MnGe2Se4 [C2/m, #12] was studied in r2SCAN+rVV10, where its computed smallest direct bandgap minus fundamental bandgap of an isolated layer equals 0.00 eV, its monolayer ionization potential equals 4.99 eV, its work function difference ΔΦ between the two faces of a free-standing layer equals 0.00 eV, its computed bulk-to-monolayer band-gap widening equals -0.06 eV and its net magnetic moment per unit area of a freestanding monolayer equals 0 μB per nm².